Calculated properties

compound & symmetry & functional & result \\
\hline
magnesium indium nitride Mg₆In₂N & #225 & r2SCAN & superconducting gap Δ 0.050 meV; London penetration depth λ_L 44 nm; ξ 2200 nm; phonon-enhanced Sommerfeld coefficient 11 mJ/(K² mol of formula units); DOS at E_F summed over both spin channels 0.38 per eV per atom; Drude plasma frequency 5.4 eV \\
intermetallic CuInSn & #216 & PBEsol with spin–orbit coupling & superconducting gap Δ 0.025 meV; London penetration depth λ_L 31 nm; ξ 7000 nm; phonon-enhanced Sommerfeld coefficient 3.5 mJ/(K² mol of formula units); DOS at E_F summed over both spin channels 0.35 per eV per atom; Drude plasma frequency 7.6 eV \\
Ca2Ni12As7 & P-6 & PBEsol & superconducting gap Δ 0.063 meV; London penetration depth λ_L 93 nm; ξ 500 nm; phonon-enhanced Sommerfeld coefficient 52 mJ/(K² mol of formula units); DOS at E_F summed over both spin channels 0.73 per eV per atom; Drude plasma frequency 2.5 eV \\
calcium rhodium arsenide CaRh₆As₄ & #187 & r2SCAN & superconducting gap Δ 0.21 meV; relative width of the superconducting gap distribution 45 %; London penetration depth λ_L 79 nm; ξ 220 nm; phonon-enhanced Sommerfeld coefficient 19 mJ/(K² mol of formula units); DOS at E_F summed over both spin channels 0.49 per eV per atom \\
intermetallic Nb₈In & #139 & r2SCAN & superconducting gap Δ 1.5 meV; relative width of the superconducting gap distribution 31 %; London penetration depth λ_L 62 nm; ξ 26 nm; phonon-enhanced Sommerfeld coefficient 43 mJ/(K² mol of formula units); DOS at E_F summed over both spin channels 1.01 per eV per atom \\